Simulation summary

Formula & Space group & Method & Remark & Result \\
\hline
Mo2WMn6Si3 (molybdenum tungsten manganese silicide) & C2/m & BEEF-vdW & - & unit cell volume 292.1 Å³; number of formula units Z 2; volume per atom 12.17 Å³ \\
BaSrWMoO8 & I-4 & HSE06 & - & volume of the unit cell 381.1 Å³; number of formula units Z 2 \\
intermetallic CsCd4Bi3 & P4/mmm & PBEsol & - & cell volume 260.1 Å³; number of formula units Z 1; volume per atom 32.52 Å³ \\
C15 ZrFe2 & Fd-3m & r2SCAN & - & volume of the conventional unit cell 358.1 Å³; number of atoms in the cell 24 \\
HgPNI2 & Amm2 & rev-vdW-DF2 & - & volume of the conventional unit cell 319.1 Å³; number of atoms in the cell 10; volume per atom 31.91 Å³ \\
YAgSe2 (yttrium silver selenide) & P-42_1m & PET-MAD-S 1.6 (machine-learned potential) & - & cell volume (Z = 2) 196.5 Å³; volume per atom 24.56 Å³ \\
intermetallic RuCu3 & Cmmm & r2SCAN & - & unit cell volume (8 atoms) 97.26 Å³; volume per atom 12.16 Å³ \\
intermetallic IrPt & Pm-3m & revTPSS & - & unit cell volume 29.68 Å³; number of formula units Z 1 \\
Na2CdS2 (sodium cadmium sulfide) & P3_221 & r²SCAN+rVV10 & - & volume of the unit cell 340.4 Å³; number of atoms in the cell 15 \\
C2H6O2S & Cmcm & rVV10 & doubtful: two programs disagree under rVV10 & conventional cell volume 398.8 Å³; number of atoms in the cell 44; volume per atom 9.064 Å³ \\
Cu2Cr3VS8 (copper chromium vanadium sulfide) & R-3m & HSE06 & - & volume of the conventional unit cell (hexagonal axes) 722.8 Å³; number of formula units Z 3 \\
LaLu3S6 (lanthanum lutetium sulfide) & P2_1/m & r2SCAN & - & unit cell volume 458.2 Å³; number of atoms in the cell 20; volume per atom 22.91 Å³ \\
ordered Ga0.25Al0.75P0.5As0.5 & Pmm2 & GFN1-xTB (tight binding) & - & conventional cell volume (8 atoms) 174.4 Å³ \\
TiPd2 & I4/mmm & WC & - & volume of the conventional unit cell 89.88 Å³; number of atoms in the cell 6 \\
wurtzite SiGe & P63mc & PET-OMat-S (machine-learned potential) & - & volume of the unit cell 87.79 Å³; number of formula units Z 2 \\
intermetallic Ni2AgAl3 & Cmmm & GAM & - & volume of the conventional unit cell 162.8 Å³; number of formula units Z 2 \\
VBO4 & P3121 & r2SCAN & - & unit cell volume 212.9 Å³; number of formula units Z 3; volume per atom 11.83 Å³ \\
ordered MgGe0.5Si0.5As2 & I-42m & r2SCAN & - & unit cell volume 383.1 Å³; number of atoms in the cell 16; volume per atom 23.95 Å³ \\
ZrPtGe2 & Pmn21 & MACE-MPA-0 (machine-learned potential) & - & unit cell volume 147.6 Å³; number of atoms in the cell 8 \\
Rh2O3(II)-type diiron trioxide & - & r²SCAN+U & - & volume of the conventional unit cell 197.2 Å³; number of atoms in the cell 20; volume per atom 9.860 Å³ \\
Ga3NSb2 & P3m1 & PBEsol & - & unit cell volume (6 atoms) 135.4 Å³ \\
Ba7Ir2O13 (barium iridium oxide) & C2 & r2SCAN & - & conventional cell volume (44 atoms) 763.4 Å³ \\
MoO3 (molybdic anhydride) & P6_3 & PET-MAD-S 1.6 (machine-learned potential) & - & conventional cell volume (Z = 2) 97.90 Å³; volume per atom 12.24 Å³ \\
intermetallic AgHg2Ga & R3m & PET-MAD-S 1.6 (machine-learned potential) & - & cell volume (hexagonal axes, 12 atoms) 251.4 Å³ \\
LaMgZnNbN4 & I-4 & r2SCAN & - & cell volume V (16 atoms) 219.5 Å³ \\
PrRhSi & P4/nmm & PBEsol & - & unit cell volume (6 atoms) 114.0 Å³; volume per atom 19.00 Å³ \\
TiN (titanium(III) nitride) & - & PBE+D3(BJ)-ATM & - & unit cell volume (8 atoms) 74.85 Å³ \\
Y4GaPS2 & P2/m & r2SCAN & - & cell volume V (8 atoms) 182.8 Å³ \\
intermetallic YIn2Ga2 & I4/mmm & PBEsol & - & cell volume 232.5 Å³; number of formula units Z 2 \\
intermetallic Rh3Ir & Pm-3m & PET-OMat-S (machine-learned potential) & - & cell volume V (4 atoms) 56.57 Å³ \\
intermetallic WPdPt & Cmcm & PET-MAD-S 1.6 (machine-learned potential) & - & volume of the conventional unit cell (12 atoms) 180.6 Å³; volume per atom 15.05 Å³ \\
Rb3OCl & R-3c & r2SCAN & - & cell volume (hexagonal axes, 30 atoms) 941.4 Å³; volume per atom 31.38 Å³ \\